Calculated properties

When SbAsP2 (R3m) is calculated with r2SCAN+rVV10, the unscreened Drude plasma frequency ħω_p is 2.36 eV, the lowest unscreened intraband plasma energy over electric-field directions is 1.92 eV, the lowest plasmon frequency is 18.04 eV, the interband absorption edge is 0.33 eV, the solar-weighted absorptance of an optically thick sample is 49 % and the VLT (10 nm film) is 14 %. We ran DFT-r2SCAN on GdScSi (I4/mmm) and found that its unscreened Drude plasma frequency ħω_p is 2.29 eV, its lowest unscreened intraband plasma energy over electric-field directions is 1.55 eV, its lowest plasmon frequency is 14.37 eV, its solar-weighted absorptance of an optically thick sample is 53 %, its VLT (10 nm film) is 28 % and its hyperbolic spectral bandwidth Δ(ħω) is 0.00 eV. When La4Pd12Au (Im-3m) is calculated with DFT-r2SCAN, the unscreened Drude plasma frequency ħω_p is 3.55 eV, the lowest plasmon frequency is 9.73 eV, the solar-weighted absorptance of an optically thick sample is 51 %, the VLT (10 nm film) is 22 % and the mean interband ε″ (800–2500 nm) is 17. We ran DFT-r2SCAN on YRhAg2 (P4/mmm) and found that its unscreened Drude plasma frequency ħω_p is 2.93 eV, its lowest unscreened intraband plasma energy over electric-field directions is 2.86 eV, its lowest plasmon frequency is 11.26 eV, its plasmonic quality factor −ε_1/ε_2 at 633 nm is 0.05, its solar-weighted absorptance of an optically thick sample is 41 % and its VLT (10 nm film) is 18 %. We ran DFT-r2SCAN on LaPdPtSi2 (P4/nmm) and found that its unscreened Drude plasma frequency ħω_p is 4.46 eV, its lowest unscreened intraband plasma energy over electric-field directions is 2.44 eV, its lowest plasmon frequency is 15.49 eV, its plasmonic quality factor −ε_1/ε_2 at 633 nm is 0.11, its solar-weighted absorptance of an optically thick sample is 43 % and its VLT (10 nm film) is 37 %. We ran DFT-r2SCAN on Ni2CuAl (I4/mmm) and found that its unscreened Drude plasma frequency ħω_p is 6.16 eV, its lowest unscreened intraband plasma energy over electric-field directions is 5.11 eV, its lowest plasmon frequency is 16.85 eV, its plasmonic quality factor −ε_1/ε_2 at 633 nm is 0.54, its solar-weighted absorptance of an optically thick sample is 36 % and its VLT (10 nm film) is 32 %.